Computed values

1. tetragonal La₂ZnAl₇ [No. 99]: r²SCAN PDOS(EF) of lanthanum 5d orbitals per eV per atom of La 0.79, PDOS(EF) of lanthanum 4f orbitals per eV per atom of La 0.18, PDOS(EF) of zinc 3d orbitals per eV per atom of Zn 0.014, PDOS(EF) of aluminum 3p orbitals per eV per atom of Al 0.24
2. tetragonal La₂AuAl₇ [No. 99]: r²SCAN PDOS(EF) of lanthanum 5d orbitals per eV per atom of La 0.35, PDOS(EF) of lanthanum 4f orbitals per eV per atom of La 0.086, PDOS(EF) of gold 5d orbitals per eV per atom of Au 0.032, PDOS(EF) of aluminum 3p orbitals per eV per atom of Al 0.16
3. rhombohedral Sc₃Co₈Al [No. 160]: r²SCAN PDOS(EF) of scandium 3d orbitals per eV per atom of Sc 0.46, PDOS(EF) of cobalt 3d orbitals per eV per atom of Co 1.20, PDOS(EF) of aluminum 3p orbitals per eV per atom of Al 0.52
4. triclinic Sc₂FeGa₃ [No. 2]: r²SCAN PDOS(EF) of scandium 3d orbitals per eV per atom of Sc 0.62, PDOS(EF) of iron 3d orbitals per eV per atom of Fe 1.01, PDOS(EF) of gallium 4s orbitals per eV per atom of Ga 0.016, PDOS(EF) of gallium 4p orbitals per eV per atom of Ga 0.23
5. orthorhombic TaMo₂Si₆ [No. 21]: r²SCAN PDOS(EF) of tantalum 5d orbitals per eV per atom of Ta 0.50, PDOS(EF) of molybdenum 4d orbitals per eV per atom of Mo 0.63, PDOS(EF) of silicon 3p orbitals per eV per atom of Si 0.048
6. tetragonal Ca₅Mg₄Rh₄ [No. 87]: r²SCAN PDOS(EF) of calcium 3d orbitals per eV per atom of Ca 0.28, PDOS(EF) of rhodium 4d orbitals per eV per atom of Rh 0.28
7. tetragonal Ba₂Ag₃Au₄In [No. 115]: r²SCAN PDOS(EF) of barium 5d orbitals per eV per atom of Ba 0.42, PDOS(EF) of silver 4d orbitals per eV per atom of Ag 0.033, PDOS(EF) of gold 5d orbitals per eV per atom of Au 0.057, PDOS(EF) of indium 5s orbitals per eV per atom of In 0.054, PDOS(EF) of indium 5p orbitals per eV per atom of In 0.74
8. tetragonal CaY₂SnC [No. 123]: r²SCAN PDOS(EF) of calcium 3d orbitals per eV per atom of Ca 0.047, PDOS(EF) of yttrium 4d orbitals per eV per atom of Y 0.12, PDOS(EF) of tin 5s orbitals per eV per atom of Sn 0.003, PDOS(EF) of tin 5p orbitals per eV per atom of Sn 0.034, PDOS(EF) of carbon 2p orbitals per eV per atom of C 0.079